Calculated properties

Q: What does r2SCAN give for a (1 1 0)-oriented surface of Ti-Pd compound TiPd2 (I4/mmm, tetragonal)?
A: The work function is 4.43 eV.

Task: estimate the r2SCAN result for the P4RuSi4(1 0 1) surface (P1, triclinic) (Si-terminated, with P beneath).
Answer: work function 4.76 eV

Task: estimate the r2SCAN result for the B3C2IrTi4(0001) surface (P-3m1, trigonal).
Answer: work function 4.81 eV

Task: estimate the r2SCAN result for a (1 1 2)-oriented surface of Sc-Hf-Rh compound ScHfRh2 (I4/mmm, tetragonal).
Answer: work function 4.07 eV

Q: What does r2SCAN give for the (001) surface of LuPt2Si2 (P4/nmm) (ending in Si over 2 Pt)?
A: The work function is 4.52 eV.

Task: estimate the r2SCAN result for the (0001) surface of Zr4SiC3 (P63/mmc) (ending in Zr over C).
Answer: work function 4.58 eV

Q: What does r2SCAN give for the FeB-type titanium monoboride(0 0 1) surface (Ti-terminated, with B beneath)?
A: The work function is 3.70 eV.

Task: estimate the r2SCAN result for the (100) surface of YCu4Au (F-43m) (ending in Y over 2 Cu).
Answer: work function 2.73 eV

Q: What does r2SCAN give for the B2CCo2Tm(0 0 1) surface (I4/mmm, tetragonal) (TmC-terminated, with B beneath)?
A: The work function is 3.62 eV.

Task: estimate the r2SCAN result for the (0001) surface of YRu3B2 (P6/mmm) (ending in 3 Ru over YB2).
Answer: work function 4.29 eV

Task: estimate the r2SCAN result for a (1 1 2)-oriented surface of rhenium iron germanide (Re2FeGe) (I-4m2, tetragonal).
Answer: work function 4.69 eV

Task: estimate the HSE06 result for a (1 0 0)-oriented surface of barium cobalt nickel phosphide (BaCoNiP2) (I-4m2, tetragonal) (3.8 Å thick).
Answer: work function 4.43 eV

Task: estimate the r2SCAN result for a (2 0 -1)-oriented surface of Fe-Co-Ga compound Fe8Co2Ga (C2/m, monoclinic).
Answer: work function 4.59 eV

Task: estimate the r2SCAN result for a (1 1 1)-oriented surface of Eu-Al compound EuAl2 (Fd-3m, cubic) (terminated by half a layer of Al, with Eu beneath).
Answer: work function 2.66 eV

Task: estimate the HSE06 result for a sheet of Ge2SeTe (two layers, turned 180°, Se over a deeper Ge) (remark: doubtful: the run may have ended in a false, metastable or unconverged electronic or spin state).
Answer: work function 3.14 eV

Task: estimate the r2SCAN result for a (0 0 1)-oriented surface of yttrium tin telluride (Y5SnTe4) (I4/m, tetragonal).
Answer: work function 3.12 eV

Task: estimate the HSE06 result for the (10-10) surface of Ni3Au2CuSn6 (P-3m1) (7.0 Å film).
Answer: work function 4.18 eV

Q: What does MGGAC give for the (11-20) surface of AuInBi (P63mc) (9.0 Å film)?
A: The work function is 3.90 eV.

Q: What does r2SCAN give for a (1 0 0)-oriented surface of Hf-Al compound HfAl2 (Fd-3m, cubic)?
A: The work function is 3.84 eV.

Task: estimate the r2SCAN result for a (1 0 0)-oriented surface of Au-Zr-Al compound Au2ZrAl (Fm-3m, cubic) (ZrAl-terminated, with 2 Au beneath).
Answer: work function 3.75 eV

Q: What does HSE06 give for a (1 1 0)-oriented surface of V-Ir-Zn compound VIr2Zn (P4/mmm, tetragonal) (7.9 Å thick)?
A: The work function is 4.96 eV.

Task: estimate the HISS+SOC result for the GeIr2LaP(1 0 0) surface (P4/nmm, tetragonal) (8.3 Å thick).
Answer: work function 3.94 eV

Task: estimate the r2SCAN result for the (31-3) surface of SnNb5Se8 (C2/m) (ending in Nb (out of NbSe2) over Se, Se, 2 Se (out of NbSe2) and SnNb3).
Answer: work function 3.96 eV

Q: What does r2SCAN give for the (110) surface of YNiB4 (I4/mmm) (ending in B over B and Y)?
A: The work function is 3.93 eV.

Task: estimate the r2SCAN result for a (3 1 0)-oriented surface of barium tantalum oxide (Ba3Ta4O12) (Im-3m, cubic) (terminated by 3 O (out of 4 O), with Ba2Ta2O2 beneath).
Answer: work function 2.80 eV

Task: estimate the r2SCAN+rVV10 result for a (0001)-oriented surface of In-Bi compound In2Bi (P63/mmc, hexagonal) (InBi-terminated, with In beneath).
Answer: work function 4.25 eV

Task: estimate the r2SCAN result for the (110) surface of Ru2FeSi (Fm-3m).
Answer: work function 4.66 eV

Q: What does rev-vdW-DF2 give for the (100) surface of TaWN (P4/nmm) (9.2 Å film)?
A: The work function is 4.11 eV.

Task: estimate the r2SCAN result for the FePS(0 0 1) surface (P21/c, monoclinic) (P-terminated, with S beneath).
Answer: work function 5.03 eV

Q: What does r2SCAN give for the (104) surface of Co3Pt5 (P4/mmm) (ending in Co3Pt5 over Co3Pt5)?
A: The work function is 5.19 eV.

Task: estimate the r2SCAN result for a (1 1 0)-oriented surface of Sc-Ir-Zn compound Sc3IrZn2 (Cmmm, orthorhombic) (Zn-terminated, with Sc and Ir beneath).
Answer: work function 3.86 eV

Q: What does r2SCAN give for the (11-20) surface of Au5Sn (R32) (ending in Au2Sn over 3 Au)?
A: The work function is 4.80 eV.